Calculated properties

| formula | symmetry | system | method | result |
|---|---|---|---|---|
| manganese(II) orthosilicate (Mn₂SiO₄) | No. 62 | (100) surface plane, Mn-terminated, with 2 O beneath | r2SCAN+U | displacement of surface manganese atoms away from the middle of the slab -0.39 angstrom |
| Sc₄S | No. 166 | (011̄5) surface plane, Sc-terminated, with Sc₂S beneath | r2SCAN meta-GGA | displacement of surface scandium atoms away from the middle of the slab -0.06 angstrom |
| orthorhombic-I ZrO2 | Pbca | (121) surface, ending in O over 4 O | r2SCAN meta-GGA | displacement of surface oxygen atoms away from the middle of the slab -0.09 angstrom |
| KNaThF₆ | No. 147 | (0001) surface plane, K-terminated, with 3 F beneath | r2SCAN meta-GGA | displacement of surface potassium atoms away from the middle of the slab -0.14 angstrom |
| CaCuF₄ | No. 140 | (100) surface plane, terminated by 2 F, with CaCu beneath | r2SCAN meta-GGA | displacement of surface fluorine atoms away from the middle of the slab -0.06 angstrom |
| Y₂Pt₆Al | No. 12 | (100) surface plane, Y-terminated, with 2 Pt beneath | r2SCAN meta-GGA | displacement of surface yttrium atoms away from the middle of the slab -0.05 angstrom |
| NaBa4Sb3O12 | Im-3m | (100) surface, ending in half a plane of Ba4O2 over O | r2SCAN meta-GGA | displacement of surface barium atoms away from the middle of the slab -0.13 angstrom; displacement of surface oxygen atoms away from the middle of the slab -0.11 angstrom |
| Y₆RhSb₂ | No. 189 | (101̄0) surface plane, Y-terminated, with Sb beneath | r2SCAN+rVV10 | displacement of surface yttrium atoms away from the middle of the slab -0.21 angstrom |
| LuRu₃O₉ | No. 11 | (100) surface plane, terminated by 2 O (out of 3 O), with 2 Ru, O, O (out of 3 O) and 2 O beneath | r2SCAN meta-GGA | displacement of surface oxygen atoms away from the middle of the slab 0.29 angstrom |
| BiTeS | No. 12 | (101̄) surface plane, terminated by half a layer of S, with Bi beneath | r2SCAN+rVV10 | displacement of surface sulfur atoms away from the middle of the slab -0.15 angstrom |
| vacancy-ordered double perovskite rubidium hexaiodoplatinate | - | (111) surface plane, RbI₃-terminated, with Pt beneath | r2SCAN+rVV10 | displacement of surface iodine atoms away from the middle of the slab 0.01 angstrom; displacement of surface rubidium atoms away from the middle of the slab -0.28 angstrom |
| strontium hexagallate (SrGa₁₂O₁₉) | No. 194 | (101̄0) surface plane, terminated by Sr (out of SrGa₆O₂), with O, half a layer of O, Ga₆O₂ (out of SrGa₆O₂) and 2 O beneath | r2SCAN meta-GGA | displacement of surface strontium atoms away from the middle of the slab -0.17 angstrom |
| HgGa₂Se₂ | No. 166 | (0001) surface plane, terminated by half a layer of Hg, with Se beneath | r2SCAN+rVV10 | displacement of surface mercury atoms away from the middle of the slab -0.03 angstrom |
| SrSiO3 | P-1 | (011) surface, ending in O over Sr | r2SCAN meta-GGA | displacement of surface oxygen atoms away from the middle of the slab 0.03 angstrom |
| MgNi₄O₈ | No. 166 | (101̄4) surface plane, terminated by half a layer of Ni, with 2 O beneath | r2SCAN+U | displacement of surface nickel atoms away from the middle of the slab 0.01 angstrom |
| CsCl-type ScRh | - | (100) surface plane, terminated by half a layer of Sc, with Rh beneath | r2SCAN meta-GGA | displacement of surface scandium atoms away from the middle of the slab -0.21 angstrom |
| LaCoSb₂ | No. 129 | (101) surface plane, Sb-terminated, with CoSb beneath | r2SCAN meta-GGA | displacement of surface antimony atoms away from the middle of the slab 0.06 angstrom |
| D022 TaNi3 | I4/mmm | (101) surface, ending in half a plane of Ni over Ni and Ta | r2SCAN meta-GGA | displacement of surface nickel atoms away from the middle of the slab -0.15 angstrom |
| In₃Te₄ | No. 166 | (101̄4) surface plane, Te-terminated, with In beneath | r2SCAN+rVV10 | displacement of surface tellurium atoms away from the middle of the slab 0.57 angstrom |
| MgNi₄O₅(O₂)₂ | No. 13 | (010) surface plane, terminated by 2 O, with 2 O and Mg beneath | r2SCAN meta-GGA | displacement of surface oxygen atoms away from the middle of the slab 0.05 angstrom |
| α-iron(II) sulfate | - | (112) surface plane, O-terminated, with O beneath | r2SCAN+U | displacement of surface oxygen atoms away from the middle of the slab 0.17 angstrom |
| Nb₂PdSe₆ | No. 12 | (101̄) surface plane, Se-terminated, with Se and Nb beneath | r2SCAN+rVV10 | displacement of surface selenium atoms away from the middle of the slab -0.02 angstrom |
| LaAgAs₂ | No. 57 | (010) surface plane, terminated by half a layer of Ag, with 2 As beneath | r2SCAN meta-GGA | displacement of surface silver atoms away from the middle of the slab -0.27 angstrom |
| Mg2Pd4Ga3 | C2/m | (113) surface, ending in Mg2Pd4Ga3 over Mg2Pd4Ga3 | r2SCAN meta-GGA | displacement of surface palladium atoms away from the middle of the slab -0.17 angstrom |